Calculated properties

Task: estimate the r²SCAN+U result for the (010) surface of AgNiF5 in C2/c (ending in half a plane of F over 3 F).
Answer: theoretical energy gap at the surface 0.76 eV

Q: What does r²SCAN give for the (101) surface plane of SrCuV2O7 in Pnma (2 O termination above Cu (out of CuV), V (out of CuV), 2 O and 2 O)?
A: The theoretical energy gap at the surface is 0.97 eV.

Task: estimate the r²SCAN result for the (110) surface plane of Gd2NCl3 in Pbcn (half a plane of Cl termination above Cl, pattern: 2 of 2 that end so).
Answer: theoretical energy gap at the surface 3.63 eV

Q: What does r²SCAN give for the (010) surface plane of MgNb3O8 in Cm (MgNb3O8 termination above MgNb3O8)?
A: The theoretical energy gap at the surface is 0.15 eV.

Task: estimate the r²SCAN+U result for the (100) surface plane of clinopyroxene NaGe2VO6 (half a plane of NaV termination above O).
Answer: theoretical energy gap at the surface 1.29 eV

Task: estimate the r²SCAN result for the (001) surface plane of CaSiP2 in I-42d (half a plane of P termination above CaSi).
Answer: theoretical energy gap at the surface 1.21 eV

Q: What does r²SCAN+rVV10 give for the (10-4) surface plane of BiN2F3 in P2_1/m (3 F (out of BiN2F3) termination above BiN2 (out of BiN2F3) and BiN2F3)?
A: The theoretical energy gap at the surface is 4.95 eV.